Computed values

When orthorhombic Al5Ta3 (Pmmm, no. 47) is calculated with DFT-r2SCAN, the volume of the conventional unit cell (Z = 1) is 128.9 Å³.

We ran DFT-r2SCAN on cubic K2SiF6 (Fm-3m) and found that its cell volume is 518.9 Å³, its number of atoms in the cell is 36 and its volume per atom is 14.41 Å³.

We ran DFT (LDA) on half-Heusler PtScSb and found that its conventional cell volume is 244.5 Å³, its number of atoms in the cell is 12 and its volume per atom is 20.38 Å³.

We ran DFT-PBEsol on Pb2SnS2Se (P-3m1) and found that its unit cell volume is 155.2 Å³ and its number of formula units Z is 1.

When InTi2C MAX phase is calculated with DFT-PBE, the volume of the conventional unit cell (8 atoms) is 122.4 Å³.

We ran DFT-PBEsol on In5Sb3As2 (I-4m2) and found that its unit-cell volume is 650.8 Å³ and its number of formula units Z is 2.

When SrGa2S4 (I422) is calculated with PET-OMat-S (machine-learned potential), the unit cell volume is 340.5 Å³ and the number of atoms in the cell is 14.

We ran MACE-MPA-0 (machine-learned potential) on orthorhombic Rh2Zr2ZnMg (Imma, no. 74) and found that its conventional cell volume is 416.3 Å³ and its number of formula units Z is 4.

When orthorhombic ZnEuGeS4 (Fddd, no. 70) is calculated with B3LYP, the conventional cell volume is 5593 Å³ and the number of atoms in the cell is 224.

When orthorhombic Pd2Ti4Si3Ge (Amm2, no. 38) is calculated with DFT-PBEsol, the volume of the conventional unit cell is 294.4 Å³, the number of formula units Z is 2 and the volume per atom is 14.72 Å³.

We ran DFT-HSE06 on MgZn3Se2Te2 (Pmm2) and found that its unit cell volume is 214.9 Å³ and its number of formula units Z is 1.

When orthorhombic MnRh2Si (Pnma, no. 62) is calculated with DFT-r2SCAN, the cell volume V is 222.2 Å³, the number of atoms in the cell is 16 and the volume per atom is 13.89 Å³.